Simulation summary

When V12MoAu3 (Pmmm) is calculated with r2SCAN meta-GGA, the mean Bader charge (V) is 0.62 e, the mean Bader charge (Mo) is -1.38 e and the mean Bader charge (Au) is -2.04 e.
When La2Pd2Al3 (C2/m) is calculated with r2SCAN meta-GGA, the mean Bader charge (La) is 1.28 e, the mean Bader charge (Pd) is -2.43 e and the mean Bader charge (Al) is 0.76 e.
When Sc5CoZn4 (P4/mmm) is calculated with r2SCAN meta-GGA, the mean Bader charge (Sc) is 1.45 e, the mean Bader charge (Co) is -1.62 e and the mean Bader charge (Zn) is -1.40 e.
We ran r2SCAN meta-GGA on CaPdCuZn (R3m) and found that its mean Bader charge (Ca) is 1.41 e, its mean Bader charge (Pd) is -1.04 e, its mean Bader charge (Cu) is -0.41 e and its mean Bader charge (Zn) is 0.05 e.
We ran r2SCAN meta-GGA on EuAg2InS4 (I-42m) and found that its mean Bader charge (Ag) is 0.45 e, its mean Bader charge (Eu) is 1.68 e, its mean Bader charge (In) is 1.31 e and its mean Bader charge (S) is -0.97 e.
We ran r2SCAN meta-GGA on Na5Al3F14 (P4/mnc) and found that its mean Bader charge (Na) is 0.91 e, its mean Bader charge (Al) is 2.64 e and its mean Bader charge (F) is -0.89 e.
When AgGa2Al9 (P4/mmm) is calculated with r2SCAN meta-GGA, the mean Bader charge (Ag) is -0.83 e, the mean Bader charge (Ga) is -0.54 e and the mean Bader charge (Al) is 0.21 e.
When Pu2AsS (R-3m) is calculated with r2SCAN meta-GGA, the mean Bader charge (Pu) is 1.51 e, the mean Bader charge (As) is -1.59 e and the mean Bader charge (S) is -1.43 e.